Calculated properties

BaCa2Bi3 (P-62m)
functional: r2SCAN with the coupling to phonons
electronic specific heat coefficient γ calculated with r2SCAN: 3.36 mJ/(mol K²)

InLaTeO₆ (P312, no. 149)
functional: r²SCAN
Raman shift of the strongest line: 699 cm-1
integrated intensity of the strongest Raman line as a percentage of the total: 54
Raman efficiency dS/dΩ of the most intense line: 220 ×10⁻⁹ per cm per sr
differential Raman cross section per unit volume summed over all lines: 400 ×10⁻⁹ per cm per sr
average ion-clamped dielectric constant: 3.69

Co₂Y₅B₆ (R3̄m, no. 166)
functional: r²SCAN
DOS(EF): 0.35 per eV per atom

PaLi₂Br₆ (P3̄1m, no. 162)
functional: r2SCAN+rVV10
energy above the ground-state hull: 0.0 meV per atom
cohesion energy: 3.83 eV per atom
crystal density: 4.66 g cm⁻³
formation enthalpy with spin-orbit coupling: -1.717 eV per atom